DFT results

Task: estimate the r2SCAN result for CaZn3Ta4N4O8 (P-42m).
Answer: unit cell volume 232.0 Å³ and number of formula units Z 1

Task: estimate the HSE06 result for GeIr3 (I4/mcm).
Answer: unit cell volume (16 atoms) 225.2 Å³

Q: What does r2SCAN give for LaRuGe3 (I4mm)?
A: The unit cell volume is 199.4 Å³, the number of atoms in the cell is 10 and the volume per atom is 19.94 Å³.

Task: estimate the r2SCAN result for Fe2PSi (P2_1).
Answer: unit cell volume 85.76 Å³ and number of formula units Z 2

Q: What does HSE06 give for Al4Ga3InN8 (P3m1)?
A: The unit cell volume is 181.3 Å³, the number of formula units Z is 1 and the volume per atom is 11.33 Å³.

Q: What does PET-MAD-S 1.6 (machine-learned potential) give for AlAs2Ga4InP4 (Cm)?
A: The unit cell volume (Z = 2) is 526.3 Å³.

Task: estimate the LDA result for BiSbI6 (P312).
Answer: unit cell volume 309.4 Å³, number of formula units Z 1 and volume per atom 38.67 Å³

Task: estimate the r2SCAN result for C3NNb4 (Pm-3m).
Answer: unit cell volume 88.96 Å³, number of atoms in the cell 8 and volume per atom 11.12 Å³

Task: estimate the PET-OMat-S (machine-learned potential) result for CN4Y5 (R-3m).
Answer: unit cell volume (hexagonal axes) 452.7 Å³ and number of atoms in the cell 30

Task: estimate the PBEsol result for zincblende HgS.
Answer: unit cell volume (Z = 4) 204.2 Å³

Q: What does r2SCAN+D4 give for MoSe2 (P-6m2)?
A: The unit cell volume (3 atoms) is 69.03 Å³.

Task: estimate the r2SCAN result for HfMoO6Zn (P-1).
Answer: unit cell volume 412.9 Å³ and number of atoms in the cell 36

Task: estimate the r2SCAN result for MgPrSn (Pnma).
Answer: unit cell volume (Z = 4) 329.6 Å³ and volume per atom 27.47 Å³

Task: estimate the WC result for NbPt (Pm-3m).
Answer: unit cell volume 33.29 Å³, number of atoms in the cell 2 and volume per atom 16.65 Å³

Task: estimate the r2SCAN result for RbAg2AsO4 (I-42m).
Answer: unit cell volume 254.7 Å³, number of formula units Z 2 and volume per atom 15.92 Å³

Task: estimate the r2SCAN result for Cs2TlTaO4 (Imm2).
Answer: unit cell volume (Z = 2) 392.5 Å³

Q: What does PET-OMat-S (machine-learned potential) give for Ga2La (P6/mmm)?
A: The unit cell volume (3 atoms) is 72.44 Å³.

Q: What does r2SCAN give for K2NiF4-type Ca2GeO4 (I4/mmm)?
A: The unit cell volume is 163.0 Å³ and the number of formula units Z is 2.

Task: estimate the PET-OMat-S (machine-learned potential) result for Ti3MoN2 (Imm2).
Answer: unit cell volume (12 atoms) 150.0 Å³

Task: estimate the r2SCAN result for V3AuC2 (P-3m1).
Answer: unit cell volume (Z = 5) 338.7 Å³

Q: What does LDA give for Al7Cu24Sb (Pm-3m)?
A: The unit cell volume (Z = 1) is 377.9 Å³.

Q: What does PBEsol give for Fe3Mn3Ni4Pd2 (P2/m)?
A: The unit cell volume (12 atoms) is 145.6 Å³ and the volume per atom is 12.13 Å³.

Task: estimate the r2SCAN result for Fe4Ni5Pt3 (Pmmm).
Answer: unit cell volume (12 atoms) 148.8 Å³

Task: estimate the r2SCAN result for Ag3O7P2 (Imma).
Answer: unit cell volume 681.6 Å³ and number of formula units Z 4